a-Zr₀.₅Bi₀.₃₉Nb₀.₁₁O₁.₈₆ by r2SCAN+rVV10 (remark: a learned potential made the glass) -> Cahill-Pohl minimum thermal conductivity at 300 K 0.76 W/(m K), Cahill-Pohl minimum thermal conductivity at high temperature 0.81 W/(m K), longitudinal speed of sound 4.21 km/s, transverse speed of sound 2.22 km/s
a-Ge–Te–S (30 at.% Ge, 20 at.% Te and 50 at.% S) by r2SCAN+rVV10 (remark: a learned potential made the glass; its conductivities tend to be high) -> Cahill-Pohl minimum thermal conductivity at 300 K 0.31 W/(m K), Cahill-Pohl minimum thermal conductivity at high temperature 0.32 W/(m K), longitudinal speed of sound 2.57 km/s, transverse speed of sound 1.47 km/s
amorphous Sb22Te78 by r2SCAN+rVV10 (remark: a learned potential made the glass; its conductivities tend to be high) -> Cahill-Pohl minimum thermal conductivity at 300 K 0.23 W/(m K), Cahill-Pohl minimum thermal conductivity at high temperature 0.23 W/(m K), longitudinal speed of sound 2.23 km/s, transverse speed of sound 1.16 km/s
a-AlYOxNy (Al:Y = 54:46, O:N = 88:12) by r2SCAN+rVV10 (remark: a learned potential made the glass) -> Cahill-Pohl minimum thermal conductivity at 300 K 1.1 W/(m K), Cahill-Pohl minimum thermal conductivity at high temperature 1.3 W/(m K), longitudinal speed of sound 6.34 km/s, transverse speed of sound 3.34 km/s